Simulation summary

SrLaSn₄ (space group P2/m)
functional: MACE-MPA-0 (machine-learned potential)
volume of the conventional unit cell (Z = 1): 189.1 Å³

Pb₅CdTe₆ (space group C2/m)
functional: PW91
volume of the conventional unit cell: 820.8 Å³
number of atoms in the cell: 24

CdGaAsO (space group P2)
functional: r²SCAN+rVV10
volume of the conventional unit cell (48 atoms): 907.2 Å³

ScZr₂InC (space group P4/mmm)
functional: r2SCAN meta-GGA
volume of the conventional unit cell: 94.50 Å³
number of atoms in the cell: 5

RbCdPO₄ (space group P2₁/m)
functional: r2SCAN meta-GGA
volume of the conventional unit cell (Z = 2): 219.4 Å³

Sc₃Zr₃VBi₂ (space group P6̄2m)
functional: DFT (PBEsol)
volume of the conventional unit cell (9 atoms): 198.6 Å³

BaOs2O6 (space group P-31m)
functional: HSE12
volume of the conventional unit cell: 134.5 Å³
number of formula units Z: 1

LiSiBO₄ (space group I4̄)
functional: r2SCAN meta-GGA
volume of the conventional unit cell (Z = 2): 131.3 Å³

Sc₃In₂Al (space group P4/mmm)
functional: AM05
volume of the conventional unit cell: 124.4 Å³
number of atoms in the cell: 6

LaHoSiO4Te (space group Pbcm)
functional: r2SCAN meta-GGA
volume of the conventional unit cell: 506.9 Å³
number of formula units Z: 4

BeSi₄O₉ (space group P4₂)
functional: r2SCAN meta-GGA
volume of the conventional unit cell: 351.7 Å³
number of formula units Z: 2

GaS (space group Pnnm)
functional: PBEsol+D3(BJ)
remark: doubtful: it relaxed to a cell whose proportions differ from the given one's by over 8%
volume of the conventional unit cell: 148.1 Å³
number of formula units Z: 4
volume per atom: 18.51 Å³

BaPdZn₂ (space group R3̄m)
functional: r²SCAN+SOC
volume of the conventional unit cell (hexagonal axes): 289.3 Å³
number of atoms in the cell: 12

RbSnIO₆ (space group P6₃22)
functional: HSE06 hybrid DFT
volume of the conventional unit cell (18 atoms): 309.2 Å³

BeBr₂ (space group P3₁21)
functional: r2SCAN meta-GGA
volume of the conventional unit cell (9 atoms): 231.1 Å³

ullmannite-type IrSbSe
functional: r2SCAN meta-GGA
volume of the conventional unit cell: 241.7 Å³
number of formula units Z: 4

ZrAs₂O₆F₂ (space group P3̄m1)
functional: SevenNet-0+D3(BJ) (machine-learned potential)
volume of the conventional unit cell: 172.6 Å³
number of formula units Z: 1

Ga₃NAs₂ (space group Imm2)
functional: PET-MAD-S 1.6 (machine-learned potential)
volume of the conventional unit cell: 219.9 Å³
number of atoms in the cell: 12

CsZnBiF₆ (space group P312)
functional: MACE-MPA-0 (machine-learned potential)
volume of the conventional unit cell: 201.9 Å³
number of atoms in the cell: 9

NiScTe₂ (space group Pmna)
functional: r2SCAN meta-GGA
volume of the conventional unit cell: 412.2 Å³
number of formula units Z: 4

NaLiTaVO₆ (space group R3)
functional: PBE+U
volume of the conventional unit cell (hexagonal axes, Z = 3): 331.3 Å³

Ta₄ZrNb (space group P2/m)
functional: DFT (PBEsol)
volume of the conventional unit cell (6 atoms): 109.6 Å³

BaSr₂PbO₅ (space group P4̄2m)
functional: r2SCAN meta-GGA
volume of the conventional unit cell: 175.6 Å³
number of formula units Z: 1
volume per atom: 19.51 Å³

TlSnF₃ (space group Cc)
functional: r²SCAN+rVV10
volume of the conventional unit cell (20 atoms): 378.0 Å³
volume per atom: 18.90 Å³